First-principles data

CsPuCl4 (P21/c) was studied in r2SCAN+U, where its other spins edge below the valence band top equals 1.54 eV and its other spins edge above the conduction band bottom equals 1.67 eV.
FeNb<sub>3</sub>P<sub>6</sub>O<sub>24</sub> (R3) was studied in r2SCAN+U, where its other spins edge below the valence band top equals 0.01 eV and its other spins edge above the conduction band bottom equals 0.16 eV.
Fe3CrSn2(PO4)6 (R3) was studied in r2SCAN+U, where its other spins edge below the valence band top equals 0.06 eV and its other spins edge above the conduction band bottom equals 0.46 eV.
Within r2SCAN+rVV10, C<sub>10</sub>H<sub>14</sub>CoN<sub>2</sub>O<sub>10</sub>P<sub>2</sub> (P2<sub>1</sub>/c) is found to have an other spins edge below the valence band top of 0.77 eV and an other spins edge above the conduction band bottom of 0.22 eV.
MnTi<sub>3</sub>Sn<sub>2</sub>P<sub>6</sub>O<sub>24</sub> (R3) was studied in r2SCAN+U, where its other spins edge below the valence band top equals 1.13 eV and its other spins edge above the conduction band bottom equals 0.01 eV.
UMgKBr<sub>6</sub> (P-31c) was studied in r2SCAN+U, where its other spins edge below the valence band top equals 2.41 eV and its other spins edge above the conduction band bottom equals 0.29 eV.
Within r2SCAN+rVV10, C10H12CuN2O8S2 (P21/c) is found to have an other spins edge below the valence band top of 0.07 eV and an other spins edge above the conduction band bottom of 1.36 eV.
GdVO<sub>8</sub>Se<sub>2</sub> (P2<sub>1</sub>/m) was studied in r2SCAN meta-GGA, where its other spins edge below the valence band top equals 0.01 eV and its other spins edge above the conduction band bottom equals 0.00 eV.
Within r2SCAN+U, RbIn2NpI6 (R3) is found to have an other spins edge below the valence band top of 0.09 eV and an other spins edge above the conduction band bottom of 0.74 eV.
Within r2SCAN+U, CoNiY<sub>2</sub>O<sub>6</sub> (R-3) is found to have an other spins edge below the valence band top of 0.74 eV and an other spins edge above the conduction band bottom of 0.47 eV.
Within r2SCAN meta-GGA, double perovskite IrMgGd<sub>2</sub>O<sub>6</sub> is found to have an other spins edge below the valence band top of 0.14 eV and an other spins edge above the conduction band bottom of 2.73 eV.
Ni<sub>2</sub>V<sub>3</sub>WP<sub>6</sub>O<sub>24</sub> (P1) was studied in r2SCAN+U, where its other spins edge below the valence band top equals 0.06 eV and its other spins edge above the conduction band bottom equals 0.11 eV.
KSrFeAmO6 (F-43m) was studied in r2SCAN+U, where its other spins edge below the valence band top equals 0.49 eV and its other spins edge above the conduction band bottom equals 1.56 eV.
GdAu<sub>2</sub>S<sub>4</sub>O<sub>16</sub> (C2/m) was studied in r2SCAN meta-GGA, where its other spins edge below the valence band top equals 1.51 eV and its other spins edge above the conduction band bottom equals 0.01 eV.
Within r2SCAN+U, VNpCsCl<sub>6</sub> (P312) is found to have an other spins edge below the valence band top of 2.50 eV and an other spins edge above the conduction band bottom of 0.77 eV.
NaCd2MoF8 (Cmmm) was studied in r2SCAN+U, where its other spins edge below the valence band top equals 2.15 eV and its other spins edge above the conduction band bottom equals 0.14 eV.